Simulation summary

At the PET-OMAD-S (machine-learned potential) level, GeIrV (F-43m) shows a cell volume of 193.5 Å³ and a number of formula units Z of 4.
At the HSE06 level, CoPt3O6 (Cmmm) shows a cell volume (Z = 2) of 220.6 Å³.
At the PBE level, PbSe (P63/mmc) shows a cell volume (4 atoms) of 147.2 Å³.
According to MACE-MPA-0 (machine-learned potential), AlInO6Sc2 (R3) has a cell volume (hexagonal axes) of 341.0 Å³ and a number of atoms in the cell of 30.
According to PBEsol, CaSiSr (P42/mmc) has a cell volume of 196.7 Å³ and a number of formula units Z of 2.
According to Stillinger-Weber (force field), Hg3S4Se2Zn3 (P3m1) has a cell volume (12 atoms) of 280.1 Å³.
According to r²SCAN, GaSr6Zn (I4/mmm) has a cell volume of 669.6 Å³ and a number of formula units Z of 2.
At the r2SCAN+rVV10 level, Cs2MgHgBr6 (Fm-3m) shows a cell volume of 1296 Å³, a number of formula units Z of 4 and a volume per atom of 32.39 Å³.